rhombohedral lanthanum magnesium antimonide LaMg$_{3}$Sb$_{3}$ (#148) | r²SCAN+rVV10 | E_above_hull 0.0 meV/atom | atomisation energy per atom 3.37 eV/atom | volumetric mass density 4.44 g cm⁻³ | ΔH$_{f}$ (incl. SOC) -0.787 eV/atom
monoclinic zinc iron tantalum oxide Zn$_{2}$FeTa$_{2}$O$_{8}$ (#15) | r²SCAN+U | E_above_hull 13 meV/atom | volumetric mass density 7.60 g cm⁻³ | ΔH$_{f}$ (incl. SOC) -2.496 eV/atom
trigonal La1 Mn1 O6 Sb1 (#149) | r²SCAN+U | E_above_hull 0.0 meV/atom | volumetric mass density 5.74 g cm⁻³ | ΔH$_{f}$ (incl. SOC) -2.438 eV/atom
Tl2SrO2 (R-3m) | r²SCAN+rVV10 | E_above_hull 0.0 meV/atom | atomisation energy per atom 4.13 eV/atom | volumetric mass density 8.56 g cm⁻³ | ΔH$_{f}$ (incl. SOC) -1.610 eV/atom
TmCu3S3 (R-3) | r2SCAN (remark: 4f levels left out) | E_above_hull 0.0 meV/atom | volumetric mass density 6.33 g cm⁻³ [experimental value: TmCu3S3 (trigonal, P-3): density 6.3 g/cm³ (X-ray density)]
rhombohedral lithium iron hydride Li$_{4}$FeH$_{6}$ (#167) | r2SCAN | E_above_hull 0.0 meV/atom | atomisation energy per atom 2.67 eV/atom | volumetric mass density 1.77 g cm⁻³
orthorhombic Na2 O13 P2 V3 (#56) | r²SCAN+U | E_above_hull 0.0 meV/atom | volumetric mass density 3.06 g cm⁻³
monoclinic thallium silver bismuth chloride Tl$_{2}$AgBiCl$_{6}$ (#14) | r²SCAN+rVV10 | E_above_hull 16 meV/atom | atomisation energy per atom 2.97 eV/atom | volumetric mass density 5.54 g cm⁻³ | ΔH$_{f}$ (incl. SOC) -1.059 eV/atom